First-principles data

Formula  Space group  System  Method  Remark  Result  measured
ScSb2O4Cl  P4/mmm  -  DFT-r2SCAN  -  formation energy -2.2 eV per atom  -
(111) V3InN surface  Pm-3m  -  DFT-r2SCAN  -  surface energy 1.9 J/m²  -
zircon-type hafnium(IV) silicate  -  Al_Si  DD-RSH-CAM  further charges may be stable  transition level above valence band (0/-1) 1.99 eV; transition level below conduction band (0/-1) 6.93 eV  -
trisodium trithioarsenite  P213  As_i  r²SCAN with HSE06 band edges  -  zero phonon line (electron capture at charge +1) 1.83 eV; relaxation energy (electron capture at charge +1) 1.40 eV  -
UPdAs2  P4/nmm  -  BLYP  -  net magnetic moment 0.0 μB per atom  -
ScHf2As3  C2/m  -  DFT-r2SCAN  -  volume 20 Å³ per atom  -
MnNiGe  P63/mmc  -  DFT-r2SCAN  -  density of states within about 0.2 eV of the Fermi level 0.539 states/eV per atom; spin polarisation near the Fermi level -32.40 %; largest spin moment on one atom 3.839 μB  -
FrRb2PdF5  P4/mbm  -  r²SCAN shifted to the HSE06 gap  -  refractive index at 589 nm (across c) 1.57; refractive index at 589 nm (along c) 1.59  -
trigonal holmium(III) hydride  -  -  DFT-r2SCAN  -  shear modulus 61.2 GPa; Young's modulus 149 GPa; Poisson ratio 0.21; density 7.53 g/cm³; hydrostatic bulk modulus 86.1 GPa; universal anisotropy index 0.52  density = 7.4 g/cm³ (hexagonal), bulk modulus = 87 GPa (hexagonal (hcp metal sublattice), pressure derivative fixed at 4, equation of state fit)
NdVGe3  P63/mmc  -  DFT-r2SCAN  -  mean Bader basin volume (Nd) 19.4 Å³; mean Bader basin volume (V) 11.7 Å³; mean Bader basin volume (Ge) 21.7 Å³  -
YCuMnGe2  I-4m2  V_Mn (q = 0), vs. pure elements, 25 atoms/cell  r²SCAN+rVV10  doubtful: it includes the strain energy of another functional's geometry  formation energy 0.9 eV  -
NaHoSe2  R-3m  p-type carriers  r²SCAN + spin-orbit coupling  -  highest power factor over relaxation time (with a coefficient of at least 100 microvolt per K, 300 K) 5.7 ×10¹⁰ W/(m K² s)  -